Calculated properties

We ran DFT-r2SCAN on the Be2Hf3C4 (101) surface (space group Pnnm, #58) and found that its work function is 3.11 eV.
We ran rMS-RPBEl on the ordered Ta0.5Nb0.5Mo (110) surface (space group P4/mmm, #123) (thickness t = 4.5 Å) and found that its work function is 4.34 eV.
When the PdCuOSe (110) surface (space group P4/nmm, #129) (terminated by half a layer of CuOSe, with Pd beneath) is calculated with DFT-r2SCAN, the work function is 5.23 eV.
When the (01-11) surface of Ni2Cu3 (space group P-3m1) is calculated with DFT-r2SCAN, the work function is 4.81 eV.
When the Ag3Te2 (001) surface (space group P-42_1m, #113) (thickness t = 10.2 Å) is calculated with DFT-r2SCAN, the work function is 5.23 eV.
When the AgGdSi (0001) surface (space group P-62m, #189) (Ag3Si2-terminated, with Gd3Si beneath) is calculated with DFT-r2SCAN, the work function is 4.75 eV.
We ran DFT-r2SCAN on the (21-30) surface of Li2Pt (space group P6/mmm) and found that its work function is 3.18 eV.
When the ordered InAs0.5Sb0.5 (101) surface (space group P4/nmm, #129) (thickness t = 8.5 Å) is calculated with DFT-PBEsol, the work function is 4.10 eV.
When the (010) surface of KW2O6 (space group Cmmm) is calculated with DFT-r2SCAN, the work function is 1.50 eV.
We ran DFT-r2SCAN on the Rh4LaSr (111) surface (space group F-43m, #216) (terminated by half a layer of Rh, with La beneath) and found that its work function is 2.64 eV.
When the AlCoFe (0001) surface (space group P3m1, #156) (Co-terminated, with Al beneath) is calculated with DFT-r2SCAN, the work function is 4.60 eV.
We ran DFT-r2SCAN on the (100) surface of YCu4Au (space group F-43m) (ending in 2 Cu over Au) and found that its work function is 4.20 eV.
When the Ga4YbMg (11-20) surface (space group P-6m2, #187) (thickness t = 4.4 Å) is calculated with DFT-PBEsol (remark: doubtful: the cells may differ in a second way, such as a distortion that only some of them made, so their differences needn't come from the stated change), the work function is 3.96 eV.
When the MnHf3N (110) surface (space group Cmcm, #63) (thickness t = 9.3 Å) is calculated with DFT-HSE06 (remark: doubtful: this k-mesh is coarse for a metal), the work function is 3.29 eV.
When the Hf5N4 (0001) surface (space group R-3m, #166) is calculated with DFT-r2SCAN, the work function is 4.57 eV.
We ran r2SCAN+SOC on Bi replacing Ta (site 4 of 4) in a sheet of WTa4Se10 (1-in-8 replacement) and found that its work function is 5.46 eV.
We ran DFT-r2SCAN on the NiHf3Sb7 (001) surface (space group Pnma, #62) (Sb-terminated, with HfNiSb, Sb and Sb beneath) and found that its work function is 4.59 eV.
When the Ir2ScY (100) surface (space group P4/mmm, #123) (terminated by half a layer of Ir, with YSc beneath) is calculated with DFT-r2SCAN, the work function is 3.79 eV.
We ran DFT-PBEsol on the AgSbSe3 (100) surface (space group C2/m, #12) (thickness t = 6.8 Å) and found that its work function is 5.17 eV.
We ran DFT-r2SCAN on the (001) surface of SrPdPt (space group Imma) (ending in half a plane of Pd over Sr) and found that its work function is 3.10 eV.
We ran DFT-PBEsol on the (010) surface of Zr3Zn4In2 (space group C2/m) (4.4 Å film) and found that its work function is 4.31 eV.
We ran r2SCAN+U on the (10-1) surface of Nb9MoO25 (space group C2) (ending in O over Nb, O (out of NbO), half a plane of O, Nb (out of NbO), O, O and O) and found that its work function is 3.70 eV.
When the ZnPdDy (10-10) surface (space group P-62m, #189) (Zn-terminated, with Pd beneath) is calculated with DFT-r2SCAN, the work function is 3.96 eV.
When I replacing Te in a sheet of Ga2S2Te (1-in-12 replacement) is calculated with rev-vdW-DF2, the work function is 5.38 eV.
When a sheet of HfTe2 (space group R-3m) (3 layers) is calculated with r2SCAN+D3(BJ), the work function is 4.82 eV.
We ran DFT-PBEsol on the PtIrBa6 (11-20) surface (space group R-3, #148) (thickness t = 7.6 Å) and found that its work function is 2.23 eV.
When the NiHf5Sb3 (21-30) surface (space group P6_3/mcm, #193) (spin polarisation off) is calculated with DFT-r2SCAN, the work function is 4.08 eV.
We ran DFT-r2SCAN on the GaMg8 (100) surface (space group I4/mmm, #139) (terminated by 2 Mg, with Mg beneath) and found that its work function is 3.64 eV.
When the Cr3GeN (110) surface (space group P-42_1m, #113) (Cr-terminated, with Cr2N2 beneath) is calculated with DFT-r2SCAN, the work function is 3.86 eV.
When the In3Ir2TiHf2 (010) surface (space group Amm2, #38) (terminated by half a layer of TiIn, with In beneath) is calculated with DFT-r2SCAN, the work function is 4.30 eV.
When the BiZr (041) surface (space group Cmcm, #63) is calculated with r2SCAN+D4, the work function is 4.11 eV.
When the Rh3V (311) surface (space group Pm-3m, #221) (thickness t = 6.8 Å) is calculated with r2SCAN+D3(BJ), the work function is 4.46 eV.